Simulation summary

r2SCAN+rVV10 run on orthorhombic Sr3In2P4 (Pnnm) finished: unit cell volume (18 atoms) = 479.5 Å³
DFT-r2SCAN run on hexagonal BaCa2 (P6_3/mmc) finished: conventional cell volume = 297.7 Å³, number of formula units Z = 2
DFT-r2SCAN run on tetragonal Ca2MgInO (P4/mmm) finished: cell volume (5 atoms) = 104.0 Å³
PET-OMat-S (machine-learned potential) run on Al2RuGa3 (R-3m) finished: volume of the conventional unit cell (hexagonal axes, 18 atoms) = 291.4 Å³
r2SCAN+rVV10 run on tetragonal BaCdBi2 (I4/mmm) finished: volume of the unit cell (16 atoms) = 534.9 Å³
TM run on trigonal SrCaAg2P2 (P-3m1) finished: unit cell volume (6 atoms) = 128.6 Å³, volume per atom = 21.43 Å³
r2SCAN+rVV10 run on monoclinic Fe2TiTe3 (P2_1/m) finished: unit-cell volume (12 atoms) = 292.3 Å³
MACE-MPA-0 (machine-learned potential) run on orthorhombic PbSbO2I (Cmcm) finished: volume of the unit cell = 456.1 Å³, number of atoms in the cell = 20
EAM (force field) run on tetragonal Ag2Ni5 (I4/mmm) finished: volume of the unit cell (14 atoms) = 180.7 Å³
DFT-r2SCAN run on triclinic Ca14Ac7P6NI28 (P1) finished: cell volume (56 atoms) = 2208 Å³, volume per atom = 39.42 Å³
rev-vdW-DF2 run on trigonal WMoSi4C6 (P3m1) finished: conventional cell volume = 134.9 Å³, number of atoms in the cell = 12
r2SCAN+D3(BJ) run on TaPt2Se6 (C2/m) finished: volume of the unit cell (18 atoms) = 398.6 Å³, volume per atom = 22.14 Å³
DFT-HSE06 run on trigonal SmCrTeO6 (P-31c) finished: unit cell volume = 228.1 Å³, number of formula units Z = 2
DFT-r2SCAN run on monoclinic Sr2CaIrSe6 (P2_1/c) finished: volume of the conventional unit cell (20 atoms) = 536.4 Å³, volume per atom = 26.82 Å³
DFT-r2SCAN run on Cs3Ag2AuCl6 (C2/m) finished: cell volume V = 1180 Å³, number of formula units Z = 2, volume per atom = 49.17 Å³
DFT-PBE run on orthorhombic CaC2O5 (Fdd2) finished: unit cell volume (Z = 8) = 759.7 Å³
SevenNet-0 (machine-learned potential) run on Hf2Nb3RuN6 (Amm2) finished: volume of the conventional unit cell = 267.0 Å³, number of atoms in the cell = 24
OFR2 run on rhombohedral TiZrCN (R3m) finished: volume of the conventional unit cell (hexagonal axes, Z = 3) = 133.3 Å³
SevenNet-l3i5 (machine-learned potential) run on cubic ruthenium ditelluride finished: unit cell volume = 270.4 Å³, number of atoms in the cell = 12, volume per atom = 22.53 Å³
SevenNet-l3i5 (machine-learned potential) run on tetragonal MgTi2Pt9 (P4/mmm) finished: volume of the unit cell (12 atoms) = 186.3 Å³, volume per atom = 15.52 Å³
PET-MAD-S 1.6 (machine-learned potential) run on hexagonal KIF2 (P6_3/mmc) finished: unit cell volume (Z = 2) = 208.9 Å³
r2SCAN+D3(BJ)-ATM run on orthorhombic Ca2PdO4 (Cmmm) finished: volume of the conventional unit cell = 198.1 Å³, number of formula units Z = 2
DFT-r2SCAN run on tetragonal InAlHf2O6 (P4/mmm) finished: volume of the conventional unit cell (10 atoms) = 131.7 Å³
DFT-r2SCAN run on RbLiP2O6 (Fdd2) finished: conventional cell volume (320 atoms) = 4611 Å³
DFT-PBE run on orthorhombic AuNiIn8 (C222) finished: volume of the unit cell (20 atoms) = 487.3 Å³
DFT (LDA) run on monoclinic K2N2Cl (C2/m) finished: cell volume V (10 atoms) = 209.9 Å³, volume per atom = 20.99 Å³
PET-OMat-S (machine-learned potential) run on tetragonal SrB2C2 (I4/mcm) finished: unit cell volume = 240.1 Å³, number of atoms in the cell = 20
DFT-r2SCAN run on monoclinic Ca2ZnO3 (C2/m) finished: unit cell volume = 295.6 Å³, number of atoms in the cell = 24
optB88-vdW run on hexagonal tungsten disilicide finished: unit cell volume (Z = 3) = 123.8 Å³
PET-OMat-S (machine-learned potential) run on hexagonal Lu4InGaN2 (P-6m2) finished: unit-cell volume = 151.0 Å³, number of atoms in the cell = 8
SCAN run on Sb2Te3 (R-3c) finished: cell volume V (hexagonal axes) = 1069 Å³, number of formula units Z = 6
DFT-r2SCAN run on Ca4AsSeSCl (I-4m2) finished: volume of the unit cell = 403.2 Å³, number of atoms in the cell = 16, volume per atom = 25.20 Å³